{"compound": "beta-Sn₃N₄", "system": "B_Sn center, 1-in-12 replacement", "observed": "undoped Sn3N4 (γ, spinel, Fd-3m): band gap = 1.55 eV", "method": "r²SCAN", "remark": "doubtful", "calculated widest gap in the density of states around EF [eV]": 0.813}
{"compound": "Al4As3Sb", "space_group": "R3m", "method": "HSE06@PBE", "calculated widest gap in the density of states around EF [eV]": 1.275, "calculated energy gap between occupied and unoccupied states [eV]": 1.275}